DFT (PBEsol) predicts that Mg<sub>6</sub>STe<sub>5</sub> (#156) has an optical constant n at 193 nm of 1.715, an extinction coefficient at 193 nm of 2.193 and a n<sub>∞</sub> (orientational average) of 2.331. r2SCAN meta-GGA predicts that ordered GeSe<sub>0.25</sub>Te<sub>0.25</sub>S<sub>0.5</sub> (#6) has an optical constant n at 193 nm of 1.356 and an extinction coefficient at 193 nm of 2.030.